First-principles data

1. NbCuSi [Pnma]: DFT (r2SCAN) E_f -0.50 eV per atom
2. thorium dioxide (ThO₂) [Fm-3m]: MS2 E_f -3.94 eV per atom; vs experimental value: formation enthalpy -1227.2 kJ/mol, or -4.2397 eV/atom
3. SmRhIn₂ [Cmcm]: DFT (r2SCAN) E_f -0.73 eV per atom
4. Cu₂GaAlSe₂S₂ [C2]: DFT (r2SCAN) E_f -0.74 eV per atom
5. CaAgIn₂ [Cmcm]: DFT (r2SCAN) E_f -0.44 eV per atom
6. SrNi3 [R-3m]: OFR2 E_f -0.04 eV per atom
7. V₁₁Se₁₆ [P-1]: DFT (PBEsol) E_f -0.78 eV per atom
8. Tc₅RuSb [Cmce]: DFT (r2SCAN) E_f -0.01 eV per atom